AgGaSiO4 [I-4], electrons
functional: HSE06 with spin–orbit coupling
thermoelectric power (TEP) at 300 K with doping of 1e+18 per cubic centimetre: -379 μV K⁻¹
thermoelectric power (TEP) at 300 K with doping of 1e+19 per cubic centimetre: -190 μV K⁻¹
thermoelectric power (TEP) at 300 K with doping of 1e+20 per cubic centimetre: -57 μV K⁻¹

LiCa3SbO6 [R-3c], electrons
functional: r2SCAN with spin–orbit coupling
thermoelectric power (TEP) at 300 K with doping of 1e+18 per cubic centimetre: -394 μV K⁻¹
thermoelectric power (TEP) at 300 K with doping of 1e+19 per cubic centimetre: -204 μV K⁻¹
thermoelectric power (TEP) at 300 K with doping of 1e+20 per cubic centimetre: -64 μV K⁻¹